First-principles data

Task: estimate the r2SCAN+rVV10 result for Rb2Te (P6222).
Answer: unit cell volume 372.2 Å³, number of formula units Z 3 and volume per atom 41.36 Å³

Q: What does r²SCAN give for Ag3F8 (C2/m)?
A: The unit cell volume is 368.1 Å³ and the number of atoms in the cell is 22.

Q: What does r2SCAN+rVV10 give for VMo5 (Cmmm)?
A: The unit cell volume is 181.4 Å³ and the number of formula units Z is 2.

Task: estimate the r²SCAN result for Zn2In2Ga15 (R-3m).
Answer: unit cell volume (hexagonal axes, 57 atoms) 1119 Å³

Task: estimate the r²SCAN result for Fe8Co (I4/mmm).
Answer: unit cell volume (Z = 2) 209.7 Å³ and volume per atom 11.65 Å³

Task: estimate the r2SCAN+rVV10 result for MnPt2Se6 (C2/m).
Answer: unit cell volume (18 atoms) 403.0 Å³

Task: estimate the r²SCAN result for B20 RuGe (P213).
Answer: unit cell volume 114.4 Å³, number of formula units Z 4 and volume per atom 14.30 Å³

Q: What does r2SCAN+rVV10 give for BaSn3 (P63/mmc)?
A: The unit cell volume (8 atoms) is 252.2 Å³ and the volume per atom is 31.52 Å³.

Task: estimate the r²SCAN result for Co3NiGe4 (Pm).
Answer: unit cell volume 104.6 Å³, number of atoms in the cell 8 and volume per atom 13.07 Å³

Task: estimate the PET-OMAD-S (machine-learned potential) result for TaNbN2 (Cm).
Answer: unit cell volume (16 atoms) 170.7 Å³ and volume per atom 10.67 Å³

Task: estimate the GGA-PBEsol result for MoNiCu2 (P4mm).
Answer: unit cell volume 48.24 Å³ and number of formula units Z 1

Q: What does r2SCAN+rVV10 give for Cu2RuS3 (Cc)?
A: The unit cell volume is 415.7 Å³ and the number of atoms in the cell is 24.

Task: estimate the r²SCAN result for Ti3Cu4Zn2 (Cccm).
Answer: unit cell volume (Z = 4) 483.1 Å³

Task: estimate the r²SCAN result for Mn2Pt9As (P4/mmm).
Answer: unit cell volume 182.3 Å³ and number of formula units Z 1

Task: estimate the rVV10 result for NbSn2S6 (P-3m1).
Answer: unit cell volume (Z = 1) 201.2 Å³

Task: estimate the GGA-PBEsol result for half-Heusler ScNiSb.
Answer: unit cell volume 220.0 Å³ and number of atoms in the cell 12